Computed values

crystal  symmetry  theory  result
ScGaN2  No. 166  PET-OMat-S (machine-learned potential)  volume of the unit cell (hexagonal axes) 128.0 Å³; number of formula units Z 3
Ga2Sn2S5  No. 33  r²SCAN  volume of the unit cell 871.9 Å³; number of formula units Z 4; volume per atom 24.22 Å³